Q: What does r²SCAN give for CdScAlSe3Te (P1)?
A: The lowest zone-centre optic mode frequency (negative when imaginary) is 50.24 cm-1, the direction-averaged optical dielectric constant is 6.081 and the zero-frequency electronic refractive index (directional average) is 2.466.

Q: What does PBEsol give for V3PtB4 (Pmmm)?
A: The volume is 9 Å3/atom.

Task: estimate the r²SCAN-L result for Ba2VSbO6 (Fm-3m).
Answer: magnetization M 0.2 μ_B/atom

Task: estimate the r²SCAN + spin-orbit coupling result for electrons as charge carriers in Na8CeSi6O18 (R-3m) (remark: The undoped crystal's own electrons and holes change the coefficient by 10 μV/K or more up to 10¹⁸ per cm³ at 900 K, and the second set's often at heavier doping and lower temperature too. Those values hang on the gap, and on giving electrons and holes the same relaxation time. r2SCAN usually makes a gap too narrow. HSE06 gives these bands a gap of 3.84 eV; The electrons are so heavy that they may hop rather than move in bands, which the calculation assumes).
Answer: (PF/τ)_max (900 K) 0.0027 ×10¹⁰ W/(m K² s)